DFT results

crystal; symmetry; theory; conventional cell volume (hexagonal axes, 42 atoms) [Å³]
Pb7S4Se3; R3m; PET-OMat-S (machine-learned potential); 1189